DFT results

With r2SCAN+rVV10, we obtain for BiAuIn4Se8 [No. 160] an E_hull of 46 meV per atom, a cohesive energy of 3.27 eV per atom, a crystallographic density Dx of 6.59 g/cm³ and an energy of formation including the spin-orbit interaction of -0.496 eV per atom.
Calculations on MnFeGe2 [Pmn21] with r2SCAN meta-GGA yield a maximum local magnetic moment of 3.04 μ_B, a Js of 0.97 T, a magnitude of the spin polarisation of the Fermi-level density of states of 40 % and an energy of the lowest non-ferromagnetic order relative to the ferromagnetic state of 34.2 meV per magnetic atom.
With r2SCAN meta-GGA, we obtain for CaNi4B4 [P42/n] a modulus of rigidity (G) of 80 GPa and a Young modulus of 211 GPa.
With DFT (PBEsol), we obtain for a V_{In}[0] center in InGa3NAs3 [No. 6] (32-atom cell) an electronic DOS in a window of about ±0.4 eV centered on the Fermi energy of 0.242 states/eV per atom.
Calculations on C12H8Cu3N14O6 [No. 2] with r2SCAN+rVV10 shifted to the HSE06 gap yield an index of refraction at 30° to the a-axis for a wavelength of 589 nm of 1.70, an index of refraction at 49° to the b-axis for a wavelength of 589 nm of 1.94 and an index of refraction at 42° to the b-axis for a wavelength of 589 nm of 2.18.
With r2SCAN+rVV10, we obtain for tetragonal Sm2O2Te(103)/tetragonal AlInP2(100) [zincblende (110)] an ideal work of separation (W_sep) of 0.96 J/m2, a shortest interatomic distance across the interface of 1.83 Å and an interfacial dipole of -1.63 eV.
With r2SCAN meta-GGA, we obtain for BaCa2Pt2 [Cmc21] an elastic constant C44 of 20.9 GPa, an elastic constant C55 of 18.3 GPa and an elastic constant C66 of 21.5 GPa.
Calculations on ZnGa2GeN4 [No. 31] with HSE06 hybrid DFT yield a volume per atom of 11.4 Å³ per atom.
Calculations on Sc4Pd3Ga [No. 166] with r2SCAN meta-GGA yield a g(EF) of 0.52 per eV per atom.
With r2SCAN meta-GGA, we obtain for Lu3Ru2Hg [P4/mmm] a DOS at the Fermi level (SOC included) of 0.54 per eV per atom.
Calculations on Ge2(BF4)F3 [No. 62] with r2SCAN+rVV10 yield an E_hull of 0.0 meV per atom, a cohesive energy of 4.63 eV per atom and a crystallographic density Dx of 3.57 g/cm³.
Calculations on Na2Cu3Ge4O12 [No. 2] (at 300 K) with r2SCAN meta-GGA yield a frequency at which the normalised accumulated lattice thermal conductivity for 100 nm crystallites reaches 50% of 64 cm⁻¹ and a frequency at which the normalised accumulated lattice thermal conductivity for 100 nm crystallites reaches 90% of 229 cm⁻¹.
With HSE06 hybrid DFT, we obtain for Ba2AlO3Br [P4/nmm] an electron effective mass m* of 0.49 m0.
Calculations on interstitial O in cubic La2O3 [Ia-3] with DD-RSH-CAM yield a (2+/+) level relative to the valence band maximum of 1.18 eV, a (2+/+) level's depth below the conduction band minimum of 5.03 eV, a (+/0) level relative to the valence band maximum of 1.41 eV, a (+/0) level's depth below the conduction band minimum of 4.80 eV, a (0/2-) level relative to the valence band maximum of 2.60 eV and a (0/2-) level's depth below the conduction band minimum of 3.62 eV.
Calculations on ordered In0.5Al0.5N [No. 115] with DFT (PBEsol) yield a min. optical phonon freq. at Γ (imag. as negative) of 201.7 cm⁻¹.
Calculations on pyrite-type zinc diselenide with HSE06 hybrid DFT yield a volume per atom of 21.0 Å³ per atom.
With r2SCAN meta-GGA, we obtain for YSc2Cu9 [R-3m] an imaginary part of the interband dielectric function at 0.5 eV of 121, an imaginary part of the interband dielectric function at 0.75 eV of 58, an imaginary part of the interband dielectric function at 1 eV of 36, an imaginary part of the interband dielectric function at 1.25 eV of 25, an imaginary part of the interband dielectric function at 1.5 eV of 19 and an imaginary part of the interband dielectric function at 2 eV of 11.
With r2SCAN meta-GGA, we obtain for AlRuIrO6 [No. 163] a g(EF) of 0.41 per eV per atom.
With HSE06 + SOC, we obtain for the InAs/AlSb0.8125As0.1875 heterojunction grown on InAs(110) a conduction-band offset (second layer minus the first layer) of 1.32 eV, a valence-band offset (first layer minus the second layer) of -0.123 eV, a calculated Eg(first layer) of 0.300 eV and a calculated Eg(second layer) of 1.50 eV.
With PET-OMAD-S (machine-learned potential), we obtain for LuScNb2Si2 [No. 99] a volume per atom of 18.7 Å³ per atom.
With r2SCAN meta-GGA, we obtain for a Vac_{C}[0] center in V2RhC [No. 194] (C-rich) a ΔEf of 2.21 eV.
With HSE06 hybrid DFT, we obtain for Bi4Se3O4 [No. 38] a calculated bandgap energy of 1.24 eV.
With DFT (PBEsol), we obtain for a B_{Fe}[0] center in calcite-type iron borate [No. 167] (40-atom cell) a calculated largest spacing between adjacent energy levels near the Fermi level of 0.714 eV and a calculated highest occupied to lowest unoccupied eigenvalue gap of 0.714 eV.
With DFT (PBEsol), we obtain for AlIn3GeO8 [No. 8] (on the lattice of AlGa3GeO8) a min. optical phonon freq. at Γ (imag. as negative) of 51.71 cm⁻¹, an average ε∞ of 4.270 and a direction-averaged n(0) of 2.067.
Calculations on cubic NiAl(110)/CsCl-type PrHg(110) with r2SCAN+rVV10 yield an ideal work of separation (W_sep) of 2.19 J/m2, a shortest interatomic distance across the interface of 2.68 Å and a Φ(film) − Φ(substrate) of 1.50 eV.
Calculations on MoOF2 [Immm] with r2SCAN+U+rVV10 yield an elastic constant C44 of 5.4 GPa, an elastic constant C55 of 14.9 GPa and an elastic constant C66 of 41.0 GPa.
With HISS, we obtain for the (100) surface plane of Ba4Bi2O [No. 107] (5.2 Å film) (remark: doubtful: the cells may differ in a second way, such as a distortion that only some of them made, so their differences needn't come from the stated change) a calculated smallest valence-to-conduction band gap at the same k-point of 1.003 eV.
With r2SCAN meta-GGA, we obtain for Nb5Cr4Ru [P4/mmm] a formation energy from the elements of 0.04 eV per atom.
Calculations on SrPdO3 [No. 63] (at 600 K) with r2SCAN meta-GGA yield a lattice contribution to the thermal conductivity along a within one grain of size 100 nm of 14 W/m-K, a lattice thermal conductivity along the b axis within a single 100 nm grain of 4.3 W/m-K and a c-axis κph within one 100 nm crystallite of 7.3 W/m-K.
Calculations on bilayer Pb2As2Te5 with r2SCAN+rVV10 (remark: this method failed a lab check: work of separation) yield a work of adhesion (Wad) of 0.355 J/m2.
With r2SCAN meta-GGA, we obtain for TlMo6Se8 [R-3] a DOS-weighted average of E − EF over occupied Se 4p states of -3.19 eV.
With time-dependent r2SCAN, we obtain for MgPt5P [No. 123] a position of the main maximum of −Im(1/ε) in TD-DFT of 27.6 eV.